diffusion Monte Carlo on cohesion (with LDA's fixed nodes, against r2SCAN+rVV10) predicts that tellurite (tellurium dioxide) has a correction by diffusion Monte Carlo to the cohesive energy of -0.32 eV per atom.